| Formula | Space group | Method | Remark | Result |
|---|---|---|---|---|
| TaSi3C4 | P3m1 | PBE | - | unit cell volume 92.10 Å³; number of atoms in the cell 8 |
| MnMg | Pm-3m | MACE-MPA-0 (machine-learned potential) | not the ground state | unit cell volume (2 atoms) 33.77 Å³ |
| GaAlIn2SSe3 | Pm | rev-vdW-DF2 | - | unit cell volume 211.1 Å³; number of atoms in the cell 8 |
| TiCo3O5 | C2 | r2SCAN+U | - | unit cell volume (Z = 4) 371.9 Å³ |
| Ru5Mo | Cm | r2SCAN | - | unit cell volume 166.6 Å³; number of formula units Z 2 |
| Cd4K2Cs2AsP3 | Cm | PBEsol | - | unit cell volume 716.6 Å³; number of formula units Z 2 |
| Mo5WSm6O18 | P2_1 | r2SCAN+U | - | unit cell volume 769.2 Å³; number of atoms in the cell 60; volume per atom 12.82 Å³ |
| ZrHfB4 | Immm | PBEsol | - | unit cell volume 118.9 Å³; number of atoms in the cell 12; volume per atom 9.905 Å³ |